Computed values

Task: estimate the DFT-r2SCAN result for indium gallium germanide (InGa2Ge3) in P6/mmm, no. 191.
Answer: formation energy from the elements 0.24 eV/atom

Q: What does r²SCAN+rVV10 shifted to the HSE06 gap give for lithium lanthanum telluride (Li3LaTe3) in R-3, no. 148?
A: The refractive index in the long-wavelength limit is 2.43, the optical dielectric constant is 5.92, the n at 589 nm is 2.67, the long-wavelength birefringence is 0.027, the Δn(589 nm) is 0.042 and the V_d is 6.8.

Q: What does r²SCAN+U give for rubidium copper fluoride (Rb3Cu2F6) in I4/mmm, no. 139?
A: The interband imaginary permittivity ε″ at 3 eV is 0.25 and the interband imaginary permittivity ε″ at 5 eV is 0.23.

Task: estimate the r²SCAN+U result for CrTa2O5N in Pc.
Answer: N 2p orbital occupancy per atom 4.1 and occupied N 2p band centre relative to the VBM -2.29 eV

Q: What does DFT-r2SCAN give for NbCuSi in P4/nmm?
A: The bulk modulus B is 195 GPa.

Task: estimate the DFT-r2SCAN result for ZrPdCuZn intermetallic in F-43m, no. 216.
Answer: stiffness matrix element C11 169 GPa, stiffness matrix element C12 132 GPa and stiffness matrix element C44 20.8 GPa

Task: estimate the r²SCAN + SOC result for Mg2Zn3SeS4 in I-4m2.
Answer: r2SCAN E_g w/ SOC 2.93 eV

Q: What does DFT-r2SCAN give for the (001) facet of PdPtAgZn intermetallic in P4mm, no. 99 (Ag-terminated, with Pt beneath)?
A: The work function φ is 4.23 eV.

Task: estimate the DFT-r2SCAN result for CdNiIO6 in P-31c.
Answer: average QTAIM charge of Cd 1.47 e, average QTAIM charge of Ni 1.48 e, average QTAIM charge of I 3.59 e and average QTAIM charge of O -1.09 e

Task: estimate the DFT-r2SCAN result for the 99Ru Mössbauer spectrum of HfRuIr6 in P4/mmm.
Answer: δ(Ru) relative to metallic Ru -0.19 mm/s, electric quadrupole interaction parameter eQV_zz for ruthenium 0.16 mm/s, V_zz(Ru) 2.02 ×10²¹ V/m² and ruthenium electric field gradient (EFG) asymmetry parameter 0.00

Q: What does r²SCAN+D3(BJ) give for Ti3RhAl3Sn2 intermetallic in P-62m, no. 189?
A: The formation energy from the elements is -0.42 eV/atom.

Q: What does r²SCAN+rVV10 give for bismuth molybdenum sulfide (BiMoS) in C2/m, no. 12?
A: The stiffness matrix element C11 is 110 GPa, the stiffness matrix element C12 is 22.0 GPa, the stiffness matrix element C13 is 31.2 GPa, the stiffness matrix element C22 is 182 GPa, the stiffness matrix element C23 is 41.6 GPa and the stiffness matrix element C33 is 128 GPa.

Task: estimate the DFT-r2SCAN result for sodium cerium cadmium oxide (Na2CeCdO4) in P2/m, no. 10 (for T = 300 K).
Answer: phonon frequency below which 50% of the heat is carried 61 cm^-1 and phonon frequency below which 90% of the heat is carried 193 cm^-1

Q: What does rVV10 give for a sheet of Re2SSeTe2 in P-1 (2 layers)?
A: The cleavage energy is 0.46 J m⁻².

Task: estimate the r²SCAN with HSE06 band edges result for the point defect La_Ga in sodium lanthanum gallium sulfide (NaLaGa4S8) in Fddd, no. 70 (Wyckoff position 32h (0.09, 0.3, 0.25)).
Answer: ε(0/+) − E_v 1.08 eV and donor ionization energy (0/+) 2.15 eV

Q: What does r²SCAN+rVV10 give for potassium gallium sulfide (K3GaS3) in P2_1/c, no. 14?
A: The V_zz(Ga) is 5.58 ×10²¹ V/m², the gallium electric field gradient (EFG) asymmetry parameter is 0.66, the absolute value of the nuclear quadrupole coupling constant of gallium is 23.1 MHz and the frequency of the uppermost Ga NQR line is 12.3 MHz.